monoclinic As1 Li1 O3 (space group C2/c, no. 15) by r2SCAN+rVV10 → unit cell volume (40 atoms) 453.2 Å³
monoclinic I2 Pb4 Te3 (space group C2/m, no. 12) by r2SCAN+rVV10 → unit cell volume (Z = 2) 679.0 Å³
NiCoSi4 (space group R-3m) by GGA-PBEsol → unit cell volume (hexagonal axes) 455.9 Å³, number of formula units Z 6
Kr (space group R-3m) by r2SCAN+D3(BJ) (remark: doubtful: two programs disagree under rVV10) → unit cell volume (hexagonal axes) 417.0 Å³, number of atoms in the cell 9
Ta3S2 (space group Aem2) by GGA-PBE → unit cell volume 739.2 Å³, number of formula units Z 8, volume per atom 18.48 Å³
trigonal Ca1 F6 La1 Na1 (space group P3, no. 143) by r2SCAN+SOC → unit cell volume (Z = 1) 119.3 Å³
tetragonal C1 Hf2 N1 (space group P4/mmm, no. 123) by DFT-LDA → unit cell volume 46.23 Å³, number of formula units Z 1
Zn8S5Se3 (space group P3m1) by GGA-PBEsol → unit cell volume (16 atoms) 326.3 Å³
tetragonal Ir1 Rh1 (space group P4/mmm, no. 123) by BLYP → unit cell volume (2 atoms) 30.00 Å³
FrLiCdPo2 (space group I-4m2) by r2SCAN+rVV10 → unit cell volume (Z = 2) 361.9 Å³
orthorhombic B4 Co1 Mn1 (space group Pmm2, no. 25) by MACE-MPA-0 (machine-learned potential) (remark: doubtful: it relaxed to a cell whose proportions differ from the given one's by over 8%) → unit cell volume (6 atoms) 45.41 Å³, volume per atom 7.567 Å³
orthorhombic C13H6F3I2N (space group P2_12_12_1, no. 19) by DFT-LDA → unit cell volume 1277 Å³, number of atoms in the cell 100, volume per atom 12.77 Å³